| Crystal | Symmetry | Case | Theory | Remark | Result |
|---|---|---|---|---|---|
| TaVPd$_{2}$ | P4mm, #99 | - | DFT-LDA | - | density of electronic states g(E) within roughly 0.2 eV on either side of the Fermi level 0.889 states/eV per atom; average band velocity magnitude at E$_{F}$ 2.889 10⁵ m/s |
| SrMgIn$_{3}$(100) | I$\bar{4}$m2, #119 | t$_{film}$ = 4.7 Å | SCAN+rVV10 | doubtful | density of electronic states g(E) within roughly 0.2 eV on either side of the Fermi level 0.380 states/eV per atom |
| Ga$_{2}$Al$_{2}$N$_{3}$As | Cm, #8 | - | hybrid DFT (HSE06) | - | density of electronic states g(E) within roughly 0.2 eV on either side of the Fermi level 0.035 states/eV per atom |
| RuPt | Pm$\bar{3}$m, #221 | - | DFT-LDA | - | density of electronic states g(E) within roughly 0.2 eV on either side of the Fermi level 1.349 states/eV per atom; average band velocity magnitude at E$_{F}$ 4.165 10⁵ m/s |
| CrRu$_{3}$ | Pmmn, #59 | - | DFT (PBEsol) | - | density of electronic states g(E) within roughly 0.2 eV on either side of the Fermi level 0.988 states/eV per atom |
| Ti$_{2}$V$_{2}$W$_{3}$(10$\bar{1}$1) | R$\bar{3}$m, #166 | t$_{film}$ = 7.5 Å | hybrid DFT (HSE06) | - | density of electronic states g(E) within roughly 0.2 eV on either side of the Fermi level 0.407 states/eV per atom; spin polarization P close to the Fermi level 12.40 %; maximum local spin moment 2.294 μB |
| Sc2SbTe | P4/mmm | - | DFT-LDA | - | density of electronic states g(E) within roughly 0.2 eV on either side of the Fermi level 0.464 states/eV per atom; average band velocity magnitude at E$_{F}$ 5.636 10⁵ m/s; energy per atom referenced to the R$\bar{3}$m structure 2.65 meV atom⁻¹ |
| Fe4Co3Pd | I4/mmm | (100) surface, 5.8 Å film | HISS | - | density of electronic states g(E) within roughly 0.2 eV on either side of the Fermi level 0.236 states/eV per atom; spin polarization P close to the Fermi level 34.86 %; maximum local spin moment 3.393 μB |
| Zr$_{2}$Ir$_{3}$Al$_{2}$ | R$\bar{3}$m, #166 | - | mBEEF | - | density of electronic states g(E) within roughly 0.2 eV on either side of the Fermi level 0.245 states/eV per atom |
| NbRh3 | P63/mmc | - | BEEF-vdW | - | density of electronic states g(E) within roughly 0.2 eV on either side of the Fermi level 0.729 states/eV per atom |
| YTi$_{2}$Rh$_{2}$ | I4/mmm, #139 | - | hybrid DFT (HSE06) | - | density of electronic states g(E) within roughly 0.2 eV on either side of the Fermi level 0.809 states/eV per atom |
| InAu$_{2}$Sb | Pm, #6 | +0.75% axial strain in the [010] direction | DFT (PBEsol) | - | density of electronic states g(E) within roughly 0.2 eV on either side of the Fermi level 0.395 states/eV per atom; average band velocity magnitude at E$_{F}$ 9.055 10⁵ m/s; elastic strain energy 0.232 meV atom⁻¹; uniaxial stress (+ tensile, − compressive) 0.354 GPa |
| Ti$_{5}$C$_{4}$N | Immm, #71 | +2.25% biaxial strain in (010), no Poisson relaxation | DFT (PBEsol) | - | density of electronic states g(E) within roughly 0.2 eV on either side of the Fermi level 0.212 states/eV per atom; elastic strain energy 19.72 meV atom⁻¹; average of the two in-plane principal stresses (tension taken as positive) 13.71 GPa |
| Cu$_{7}$Cd | Fm$\bar{3}$m, #225 | - | DFT-LDA | - | density of electronic states g(E) within roughly 0.2 eV on either side of the Fermi level 0.314 states/eV per atom |
| Hf$_{2}$MoRu(110) | P4/mmm, #123 | t$_{film}$ = 6.8 Å | DFT (PBEsol) | - | density of electronic states g(E) within roughly 0.2 eV on either side of the Fermi level 1.423 states/eV per atom |
| HfNb2N | P4/nmm | +1% biaxial strain in the (001) plane | DFT-LDA | doubtful: the average over energy may be far from the value at the Fermi level itself, and can even change the other way | density of electronic states g(E) within roughly 0.2 eV on either side of the Fermi level 0.754 states/eV per atom |